Formula & Symmetry & Case & Method & Remark & Result & observed \\
\hline
Sc2PtGa3 & P3m1, No. 156 & - & r2SCAN & - & lightness (L*) 79; redness (a*) -3; CIELAB yellow-blue coordinate b* 0.00; CIELAB chroma C* 4 & - \\
CaCu5Al7 & Imm2, No. 44 & - & r2SCAN & - & small-sphere absorption in water over the 400–700 nm range 9.6 μm²/μm³; small-sphere absorption in water over the 700–1350 nm range 4.1 μm²/μm³ & - \\
ZnC8O4F4·4H2O & P-1, No. 2 & - & r2SCAN and r2SCAN+rVV10 & - & static k value 4.6 & - \\
bixbyite indium sesquioxide & - & - & optB88-vdW & - & stiffness matrix element C33 226 GPa; stiffness matrix element C44 57.5 GPa; stiffness matrix element C66 57.5 GPa & - \\
RbPb2Cl5 & P21/c & on the r2SCAN+rVV10 structure & HSE06 & - & calculated VBM–CBM gap 4.59 eV & band gap = 4.83 eV (monoclinic) \\
non-crystalline WO3 & - & Nb_W center, mean across sites & HSE06 & this method failed its lab check; a learned potential made the glass & acceptor level (0/-1) above Ev 1.20 eV; acceptor level (0/-1) below Ec 2.56 eV & - \\
MgZrMoO6 & P42nm, No. 102 & - & r2SCAN & has imaginary modes & most negative phonon frequency -64 cm⁻¹; upper limit of the phonon spectrum 849 cm⁻¹ & - \\
SrGa3Ge & I4mm, No. 107 & - & r2SCAN & - & reflectivity (450 nm) 62 %; reflectivity (550 nm) 59 %; reflectivity (633 nm) 60 %; reflectivity (650 nm) 59 % & - \\